Calculated properties

Calculations on C on O's site in TiO2(B) (C2/m) (site 4i at 0.26 0 0.15) with hybrid DFT (HSE06) (remark: further charges may be stable) yield a (2-/4+) defect level above the top of the valence band of 3.13 eV and a (2-/4+) defect level below the bottom of the conduction band of 1.25 eV.

Calculations on interstitial Ni in amorphous Si3N4 (mean over sites) with DFT (r2SCAN) (remark: the same calculation in HSE06 failed its lab check in oxides; a learned potential made the glass) yield a (2+/3+) defect level above the top of the valence band of -0.83 eV, a (+/2+) defect level above the top of the valence band of 0.35 eV and a (0/+) defect level above the top of the valence band of 1.39 eV.

Calculations on H_{i} in La2OSeF2 (R-3m) with hybrid DFT (HSE06) yield a (-/+) defect level above the top of the valence band of 2.01 eV and a (-/+) defect level below the bottom of the conduction band of 1.76 eV.

With hybrid DFT (HSE06), we obtain for the (V_{In} + N_{P}) complex in indium(III) phosphide (remark: the host may rearrange around N_P–v_In(+5); N_P–v_In(+3) can rearrange into a lower defect; the host may rearrange around N_P–v_In(+3); N_P–v_In can rearrange into a lower defect; at or just beyond a band edge in HSE06) a (3+/5+) defect level above the top of the valence band of 0.01 eV and a (3+/5+) defect level below the bottom of the conduction band of 1.35 eV.

With r²SCAN+rVV10 with HSE06 band edges, we obtain for V_{Al} in aluminum antimonide a (2-/-) defect level above the top of the valence band of 0.77 eV, a (2-/-) defect level below the bottom of the conduction band of 0.99 eV, a (3-/2-) defect level above the top of the valence band of 0.90 eV and a (3-/2-) defect level below the bottom of the conduction band of 0.86 eV.

Calculations on S_{F} in Nd4Na5Si4O16F (I-4) with r²SCAN with HSE06 band edges (remark: further charges may be stable; 4f levels left out) yield a (+/3+) defect level above the top of the valence band of 1.48 eV, a (+/3+) defect level below the bottom of the conduction band of 4.85 eV, a (-/+) defect level above the top of the valence band of 2.35 eV and a (-/+) defect level below the bottom of the conduction band of 3.98 eV.

Calculations on Cl_{i} in La40O60 glass (at.%) (avg. over sites) with DFT (r2SCAN) (remark: the same calculation in HSE06 failed its lab check; a learned potential made the glass) yield a (-/0) defect level above the top of the valence band of 0.27 eV.

Calculations on Te vacancy in Ag2GaAlTe4 (I-4) with hybrid DFT (HSE06) yield a (0/2+) defect level above the top of the valence band of 0.42 eV, a (0/2+) defect level below the bottom of the conduction band of 1.22 eV, a (-/0) defect level above the top of the valence band of 0.93 eV, a (-/0) defect level below the bottom of the conduction band of 0.72 eV, a (2-/-) defect level above the top of the valence band of 1.14 eV and a (2-/-) defect level below the bottom of the conduction band of 0.51 eV.

With hybrid DFT (HSE06), we obtain for interstitial Cu in anhydrite (CaSO4) (Cmcm) (remark: further charges may be stable) a (+/2+) defect level above the top of the valence band of 1.54 eV, a (+/2+) defect level below the bottom of the conduction band of 6.55 eV, a (-/+) defect level above the top of the valence band of 5.72 eV and a (-/+) defect level below the bottom of the conduction band of 2.37 eV.

Calculations on V_{Ca} in wollastonite-2M (calcium metasilicate) (4e (0.03, 0.12, 0.25)) with hybrid DFT (HSE06) yield a (+/2+) defect level above the top of the valence band of 0.93 eV and a (+/2+) defect level below the bottom of the conduction band of 5.78 eV.

With PBE0, we obtain for the (V_{O} + Si_{Al}) complex in alpha-aluminum oxide (R-3c) (remark: Si_Al–v_O(-3) can rearrange into a lower defect; Si_Al–v_O can rearrange into a lower defect) a (3-/2-) defect level above the top of the valence band of 7.83 eV.

Calculations on Si_{i} in baddeleyite-type hafnia with hybrid DFT (HSE06) (remark: further charges may be stable) yield a (2+/4+) defect level above the top of the valence band of 3.24 eV, a (2+/4+) defect level below the bottom of the conduction band of 2.48 eV, a (0/2+) defect level above the top of the valence band of 4.67 eV and a (0/2+) defect level below the bottom of the conduction band of 1.05 eV.

Calculations on Li_{Ca} in CaB5O8(OH)·H2O (P2_1/c) with r²SCAN+rVV10 with HSE06 band edges (remark: further charges may be stable) yield a (-/0) defect level above the top of the valence band of 2.00 eV and a (-/0) defect level below the bottom of the conduction band of 5.33 eV.

Calculations on V_{N} in C6H11N3 (C2/c) (Wyckoff position 8f (0.22, 0.03, 0.06)) with hybrid DFT (HSE06) yield a (-/+) defect level above the top of the valence band of 3.30 eV and a (-/+) defect level below the bottom of the conduction band of 2.06 eV.

Calculations on Nb_{Zr} in K2NiF4-type ZrBa2O4 with DD-RSH-CAM yield a (0/+) defect level above the top of the valence band of 4.44 eV and a (0/+) defect level below the bottom of the conduction band of 1.50 eV.

With DD-RSH-CAM, we obtain for V_{O} in ordered PbZr0.25Ti0.75O3 (I4mm) (4b position, fractional coordinates 0, 0.5, 0.07) a (+/2+) defect level above the top of the valence band of 2.82 eV and a (0/+) defect level above the top of the valence band of 3.46 eV.

With hybrid DFT (HSE06), we obtain for P_{In} in ordered In0.75Al0.25P (P-43m) a (+/2+) defect level above the top of the valence band of 1.18 eV, a (+/2+) defect level below the bottom of the conduction band of 0.83 eV, a (0/+) defect level above the top of the valence band of 1.34 eV, a (0/+) defect level below the bottom of the conduction band of 0.66 eV, a (-/0) defect level above the top of the valence band of 1.85 eV and a (-/0) defect level below the bottom of the conduction band of 0.16 eV.

Calculations on N_{O} in ordered Mg0.25Cd0.75O (P-43m) with r²SCAN with HSE06 band edges yield a (-/0) defect level above the top of the valence band of 1.83 eV and a (-/0) defect level below the bottom of the conduction band of 0.00 eV.

With hybrid DFT (HSE06), we obtain for the (H_{i} + Zn_{Ga}) complex in gallium(III) phosphide a (2-/0) defect level above the top of the valence band of 1.96 eV and a (2-/0) defect level below the bottom of the conduction band of 0.28 eV.

With hybrid DFT (HSE06), we obtain for V_{N} in InMg2SbN4 (Pmn2_1) (4b position, fractional coordinates 0.24, 0.83, 0.12) a (+/2+) defect level above the top of the valence band of 0.17 eV, a (+/2+) defect level below the bottom of the conduction band of 2.08 eV, a (0/+) defect level above the top of the valence band of 2.21 eV and a (0/+) defect level below the bottom of the conduction band of 0.03 eV.

Calculations on Cr_{i} in zinc-blende cadmium sulphide with r²SCAN with HSE06 band edges (remark: further charges may be stable) yield a (2+/3+) defect level above the top of the valence band of 0.25 eV, a (2+/3+) defect level below the bottom of the conduction band of 1.86 eV, a (+/2+) defect level above the top of the valence band of 1.05 eV and a (+/2+) defect level below the bottom of the conduction band of 1.06 eV.

Calculations on V_{Se} in La4N2Se3 (C2/c) (4e (0, 0.4, 0.25)) with hybrid DFT (HSE06) (remark: further charges may be stable) yield a (+/2+) defect level above the top of the valence band of 1.72 eV and a (+/2+) defect level below the bottom of the conduction band of 0.67 eV.

With hybrid DFT (HSE06), we obtain for Li_{Zn} in SnIn2ZnP4 (I-42m) a (-/0) defect level above the top of the valence band of 0.03 eV and a (-/0) defect level below the bottom of the conduction band of 1.42 eV.

With r²SCAN with HSE06 band edges, we obtain for V_{Ta} in lithium tantalate (Pnma) a (-/0) defect level above the top of the valence band of 1.58 eV, a (-/0) defect level below the bottom of the conduction band of 2.66 eV, a (5-/-) defect level above the top of the valence band of 1.85 eV and a (5-/-) defect level below the bottom of the conduction band of 2.39 eV.